DFT results

Sc₇Pd₃₉BeSn₈Si [Imm2, no. 44]; GGA-PBEsol; unit cell volume: 1857 Å³; number of formula units Z: 2
CuBeSe₂ [P4̄m2, no. 115]; r2SCAN meta-GGA; unit cell volume (Z = 1): 74.32 Å³; volume per atom: 18.58 Å³
BaLu₂Zr [P6̄m2, no. 187]; PET-OMAD-S (machine-learned potential); unit cell volume (Z = 1): 117.5 Å³; volume per atom: 29.37 Å³
CaHg₄F₁₂ [I4/mmm, no. 139]; r2SCAN meta-GGA; unit cell volume: 611.7 Å³; number of formula units Z: 2